DFT results

We ran hybrid DFT (HSE06) on LiNbO2 [P63/mmc] and found that its magnetic moment per formula unit is 0.00 μB. We ran DFT (r2SCAN) on Th3P4-type Ti3N4 [I-43d, No. 220] and found that its magnetic moment per formula unit is 0.00 μB. We ran DFT (r2SCAN) on cubic UCdBa2O6 [Fm-3m, No. 225] and found that its magnetic moment is 0.00 μB per formula unit. When hexagonal Pt5Ca [P6/mmm, No. 191] is calculated with DFT (r2SCAN), the total magnetic moment is 0.00 μB per formula unit. When monoclinic Ti5O8 [C2/m, No. 12] is calculated with DFT (r2SCAN), the total spin moment is 0.00 μB/formula unit. We ran r2SCAN+rVV10 on VCl2F2 [I4/mmm] and found that its total magnetic moment per formula unit is 0.00 μB. When triclinic CuAg4I5 [P-1, No. 2] is calculated with r2SCAN+rVV10, the net magnetic moment is 0.00 μB per formula unit. We ran r2SCAN+rVV10 on rhombohedral Ag3K2RbP2 [R-3m, No. 166] and found that its net magnetic moment is 0.00 μB/formula unit. When HfGe3O8 [P2/c] is calculated with DFT (r2SCAN), the total magnetic moment per formula unit is 0.00 μB. We ran DFT-PBEsol on trigonal NiCo [P-3m1, No. 164] and found that its total spin moment is 2.28 μB/formula unit. When hexagonal Zn4Fe3 [P6_3/m, No. 176] is calculated with DFT (r2SCAN), the total magnetic moment is 7.81 μB per formula unit. When tetragonal Cr2NpGe2 [I4/mmm, No. 139] is calculated with hybrid DFT (HSE06) (remark: another spin order may be lower), the magnetic moment per formula unit is 3.63 μB. We ran PBEsol+SOC on tetragonal CdNi2Pd [P4/mmm, No. 123] (remark: another spin order may be lower) and found that its magnetic moment per formula unit is 0.98 μB. When orthorhombic Fe2OF4 [Amm2, No. 38] is calculated with r2SCAN+U, the net magnetic moment is 0.00 μB per formula unit. When tetragonal Pd6MnSb [P4/mmm, No. 123] is calculated with DFT (r2SCAN) (remark: the magnetic order is undecided), the magnetic moment is 0.00 μB per formula unit. We ran SOGGA on trigonal V2Hf2SSe7 [P3m1, No. 156] (remark: another spin order may be lower) and found that its magnetic moment per formula unit is 1.68 μB.